Simulation summary

PBEsol+DMFT run on PdPtSb2 in P-3m1 finished: electronic specific heat coefficient = 4.496 mJ/(mol K²)
PBEsol+DMFT run on intermetallic CoNiAl₂ in P4/mmm, no. 123, on the lattice of CoNiZn2 finished: electronic specific heat coefficient = 10.096 mJ/(mol K²)
PBEsol+DMFT run on barium calcium ruthenium selenide Ba₃CaRu₂Se₉ in P3̄m1, no. 164 finished: electronic specific heat coefficient = 32.25 mJ/(mol K²)
PBEsol+DMFT run on intermetallic Pt₃Pd₅ in I4̄m2, no. 119 finished: electronic specific heat coefficient = 34.728 mJ/(mol K²)
PBEsol+DMFT run on Ta3Cr in Pm-3n, on the lattice of Mo3Cr finished: electronic specific heat coefficient = 20.268 mJ/(mol K²)
PBEsol+DMFT run on intermetallic PtPdNi₂ in R3m, no. 160 finished: electronic specific heat coefficient = 51.84 mJ/(mol K²)
PBEsol+DMFT run on MAX-phase V₂GaC finished: electronic specific heat coefficient = 6.536 mJ/(mol K²)
PBEsol+DMFT run on La₂Ni₂FeRuAl₄ in P4̄m2, no. 115 finished: electronic specific heat coefficient = 44.01 mJ/(mol K²)
PBEsol+DMFT run on LaRuBN in P4/nmm, no. 129 finished: electronic specific heat coefficient = 5.088 mJ/(mol K²)
PBEsol+DMFT run on V₃PtS₇Te in R3m, no. 160 finished: electronic specific heat coefficient = 83.20 mJ/(mol K²)
PBEsol+DMFT run on intermetallic CoNiCuAl₂ in P3m1, no. 156, at 3 GPa finished: electronic specific heat coefficient = 9.080 mJ/(mol K²)
PBEsol+DMFT run on nickel trialuminide (NiAl₃) in Pmmm, no. 47 finished: electronic specific heat coefficient = 3.952 mJ/(mol K²)
PBEsol+DMFT run on intermetallic Fe₂CoMn₃ in P2/m, no. 10, -1.5% biaxial strain in the (010) plane finished: electronic specific heat coefficient = 37.416 mJ/(mol K²)
PBEsol+DMFT run on copper nickel phosphide CuNiP in F4̄3m, no. 216 finished: electronic specific heat coefficient = 4.878 mJ/(mol K²)
PBEsol+DMFT run on intermetallic PtRh in P4/mmm, no. 123 finished: electronic specific heat coefficient = 9.726 mJ/(mol K²)
PBEsol+DMFT run on ordered VS₁.₂₅Se₀.₅Te₀.₂₅ in P3m1, no. 156 finished: electronic specific heat coefficient = 14.553 mJ/(mol K²)
PBEsol+DMFT run on intermetallic Fe₃In₄ in C2/m, no. 12, at 16 GPa finished: electronic specific heat coefficient = 85.12 mJ/(mol K²)
PBEsol+DMFT run on intermetallic Mg₃Y₃RhPd₂ in P6̄2m, no. 189 finished: electronic specific heat coefficient = 14.130 mJ/(mol K²)
PBEsol+DMFT run on intermetallic Ca₂RhPt₃ in R3̄m, no. 166, +2.25% shear strain between [1-100] and [0001] finished: electronic specific heat coefficient = 5.070 mJ/(mol K²)
PBEsol+DMFT run on ordered MoReS₁.₅Te₂.₅ in P3m1, no. 156 finished: electronic specific heat coefficient = 9.606 mJ/(mol K²)
PBEsol+DMFT run on Ti2ZnAl in P4/mmm finished: electronic specific heat coefficient = 11.832 mJ/(mol K²)
PBEsol+DMFT run on RuBi2O6 in C2/m, +0.8% biaxial strain in the (100) plane finished: electronic specific heat coefficient = 6.381 mJ/(mol K²)
PBEsol+DMFT run on HfTi2Ga2 in P4/mbm, (100) surface, 3.6 Å film finished: electronic specific heat coefficient = 19.130 mJ/(mol K²)
PBEsol+DMFT run on ZrTiIr6 in P4/mmm finished: electronic specific heat coefficient = 14.640 mJ/(mol K²)
PBEsol+DMFT run on intermetallic Co₂PtAl₃ in P2/m, no. 10 finished: electronic specific heat coefficient = 7.530 mJ/(mol K²)
PBEsol+DMFT run on TiS in P-6m2 finished: electronic specific heat coefficient = 0.842 mJ/(mol K²)
PBEsol+DMFT run on intermetallic Co₃Ni₂ in P4/mmm, no. 123, +0.75% biaxial strain in the (110) plane finished: electronic specific heat coefficient = 86.65 mJ/(mol K²)
PBEsol+DMFT run on intermetallic Ti₆ZnSn in P4/mmm, no. 123, -1.5% biaxial strain in the (001) plane finished: electronic specific heat coefficient = 25.912 mJ/(mol K²)
PBEsol+DMFT run on intermetallic Co₅Ga₃ in Cmmm, no. 65 finished: electronic specific heat coefficient = 79.528 mJ/(mol K²)
PBEsol+DMFT run on intermetallic Sc₅FeZn₄ in P4/mmm, no. 123 finished: electronic specific heat coefficient = 18.96 mJ/(mol K²)
PBEsol+DMFT run on VPt3 in Pm-3m, +1.5% uniaxial strain along [001] finished: electronic specific heat coefficient = 44.20 mJ/(mol K²)
PBEsol+DMFT run on intermetallic CrRu in Pm3̄m, no. 221 finished: electronic specific heat coefficient = 22.12 mJ/(mol K²)